Calculated properties

Formula	Symmetry	Method	Remark	Result
Ac3NCl6	P-1	r²SCAN+rVV10	-	energy above the convex hull 33 meV/atom; E_coh per atom 5.13 eV atom⁻¹; mass density 5.28 g cm⁻³; energy of formation including the spin-orbit interaction -2.702 eV atom⁻¹
Na2AgPdO4	P2/m, No. 10	DFT (r2SCAN)	-	energy above the convex hull 40 meV/atom; E_coh per atom 3.50 eV atom⁻¹; mass density 5.60 g cm⁻³
ZnPtIrO6	P-31c, No. 163	DFT (r2SCAN)	-	energy above the convex hull 95 meV/atom; E_coh per atom 4.29 eV atom⁻¹; mass density 9.18 g cm⁻³; energy of formation including the spin-orbit interaction -0.833 eV atom⁻¹
NaNd2RuO6	P21/c, No. 14	DFT (r2SCAN)	4f levels left out	energy above the convex hull 0.0 meV/atom; mass density 6.55 g cm⁻³; total magnetic moment μ_tot excluding 4f electrons 0.00 μB per formula unit
C10H8CaCuO11	C2/c, No. 15	r²SCAN+rVV10	-	energy above the convex hull 133 meV/atom; E_coh per atom 5.26 eV atom⁻¹; mass density 2.08 g cm⁻³
CuFe2H2As2O10	P-1, No. 2	r²SCAN+U	-	energy above the convex hull 86 meV/atom; mass density 4.31 g cm⁻³
Y2Te2Se	Ibam, No. 72	r²SCAN+rVV10	-	energy above the convex hull 88 meV/atom; E_coh per atom 5.05 eV atom⁻¹; mass density 5.58 g cm⁻³; energy of formation including the spin-orbit interaction -1.759 eV atom⁻¹
La3SbO7	P-1, No. 2	DFT (r2SCAN)	-	energy above the convex hull 16 meV/atom; E_coh per atom 6.25 eV atom⁻¹; mass density 6.41 g cm⁻³; energy of formation including the spin-orbit interaction -3.139 eV atom⁻¹
SnNSe	P21/c, No. 14	r²SCAN+rVV10	-	energy above the convex hull 73 meV/atom; E_coh per atom 3.92 eV atom⁻¹; mass density 4.22 g cm⁻³; energy of formation including the spin-orbit interaction -0.255 eV atom⁻¹
Tl2MoOF5	I4mm, No. 107	r²SCAN+U+rVV10	-	energy above the convex hull 18 meV/atom; mass density 6.56 g cm⁻³; energy of formation including the spin-orbit interaction -2.255 eV atom⁻¹
Na2CoTeO6	Cc, No. 9	r²SCAN+U	-	energy above the convex hull 0.0 meV/atom; mass density 4.68 g cm⁻³; energy of formation including the spin-orbit interaction -1.461 eV atom⁻¹
Ag2GeSiTe4	Fmm2	r²SCAN+rVV10	-	energy above the convex hull 72 meV/atom; E_coh per atom 3.16 eV atom⁻¹; mass density 5.74 g cm⁻³; energy of formation including the spin-orbit interaction -0.001 eV atom⁻¹
BaP4O11	P21/c, No. 14	DFT (r2SCAN)	-	energy above the convex hull 5 meV/atom; E_coh per atom 5.40 eV atom⁻¹; mass density 2.56 g cm⁻³
AgPbPuSe3	P21/m	r²SCAN+rVV10	-	energy above the convex hull 45 meV/atom; E_coh per atom 4.03 eV atom⁻¹; mass density 8.31 g cm⁻³; energy of formation including the spin-orbit interaction -0.959 eV atom⁻¹
ZnF6	P-1, No. 2	r²SCAN+rVV10	-	energy above the convex hull 125 meV/atom; E_coh per atom 2.05 eV atom⁻¹; mass density 3.40 g cm⁻³
Ca2Si5N8	Cc	DFT (r2SCAN)	-	energy above the convex hull 0.0 meV/atom; E_coh per atom 5.80 eV atom⁻¹; mass density 3.07 g cm⁻³
LaMgFeSnO6	Pc, No. 7	r²SCAN+U	-	energy above the convex hull 133 meV/atom; mass density 6.08 g cm⁻³; energy of formation including the spin-orbit interaction -2.508 eV atom⁻¹
NaLiInF5	C2/c, No. 15	DFT (r2SCAN)	-	energy above the convex hull 24 meV/atom; E_coh per atom 4.13 eV atom⁻¹; mass density 3.66 g cm⁻³
Fr2LiGaF6	P-3m1	DFT (r2SCAN)	-	energy above the convex hull 0.0 meV/atom; mass density 5.91 g cm⁻³; energy of formation including the spin-orbit interaction -3.047 eV atom⁻¹
C6H10Cl6N4Sn	P21/c	r²SCAN+rVV10	-	energy above the convex hull 141 meV/atom; E_coh per atom 4.19 eV atom⁻¹; mass density 2.17 g cm⁻³; energy of formation including the spin-orbit interaction -0.476 eV atom⁻¹
Cs2AgSb	Cmcm	r²SCAN+rVV10	-	energy above the convex hull 0.0 meV/atom; E_coh per atom 2.38 eV atom⁻¹; mass density 5.04 g cm⁻³; energy of formation including the spin-orbit interaction -0.504 eV atom⁻¹
HgU2I6	P-31m, No. 162	r²SCAN+rVV10	-	energy above the convex hull 139 meV/atom; E_coh per atom 3.36 eV atom⁻¹; mass density 5.57 g cm⁻³; energy of formation including the spin-orbit interaction -0.911 eV atom⁻¹
MnGaBr2F	P4/mmm	r²SCAN+U	-	energy above the convex hull 128 meV/atom; mass density 4.27 g cm⁻³
CsSeF6	R-3m, No. 166	DFT (r2SCAN)	-	energy above the convex hull 31 meV/atom; E_coh per atom 3.15 eV atom⁻¹; mass density 3.71 g cm⁻³